compound  symmetry  system  functional  remark  result
Rb2CaCuF6  P4/mmm  -  r²SCAN  -  energy above hull 29 meV/atom; cohesive energy 4.30 eV/atom; density 4.15 g/cm³
monoclinic Cl3 La6 Pt1 Ru2  C2/m, monoclinic  -  r2SCAN+rVV10  -  reflectance (450 nm) 37 %; reflectance (550 nm) 36 %; reflectance (633 nm) 37 %; reflectance (650 nm) 37 %
tetragonal Au1 Co2 Y5  I4/mcm, tetragonal  -  r²SCAN  -  density 6.60 g/cm³
Sr2GeO4  Fddd  electrons  HSE06 + SOC  -  highest power factor over relaxation time (300 K) 2.6 ×10¹⁰ W/(m K² s); highest power factor over relaxation time (600 K) 7.4 ×10¹⁰ W/(m K² s); highest power factor over relaxation time (900 K) 13 ×10¹⁰ W/(m K² s)
monoclinic Ba1 Mo3 O10  P21/c, monoclinic  -  r2SCANh  -  calculated least direct gap 3.64 eV; calculated band gap with spin-orbit coupling 3.60 eV; density 5.03 g/cm³; energy above competing phases 5 meV/atom
Tb2Rh6Si  Fm-3m  (111) surface  r²SCAN  -  work function 4.30 eV
hexagonal WC(10-11)/cubic LiZn(111) junction  -  -  r2SCAN+rVV10  -  work of separation 2.62 J/m²; shortest distance across 2.06 Å; contact potential 1.27 eV
Ca4Nb2O9  P63/m  -  SevenNet-l3i5+D3(BJ) (machine-learned potential)  -  lowest optical phonon at the zone centre (negative if imaginary) -69.46 cm⁻¹
TiVO4  Pmma  -  r2SCAN+rVV10  doubtful: it includes the strain energy of another functional's geometry  formation energy -2.99 eV per atom
double perovskite Ca2ScSbO6  -  calcium antisite on the scandium site (Ca(Sc)), at the defect's most favorable μ limit  r2SCAN with HSE06 band edges  -  formation energy with Fermi level in mid gap -0.22 eV
tetragonal Ag4 Ga1  I4/m, tetragonal  -  r²SCAN  -  reflectance (450 nm) 70 %; reflectance (550 nm) 73 %; reflectance (633 nm) 80 %; reflectance (650 nm) 81 %
monoclinic N1 O1 Se2 Tb3  C2/m, monoclinic  300 K  r²SCAN  -  lattice thermal conductivity 4.4 W/(m K); isotopically pure lattice thermal conductivity 4.5 W/(m K); lattice thermal conductivity in 100 nm grains 3.0 W/(m K); lattice thermal diffusivity 2.5 mm²/s; isochoric heat capacity 1.75 MJ/(m³ K); heat capacity weighted anharmonic linewidth percent of frequency 1.1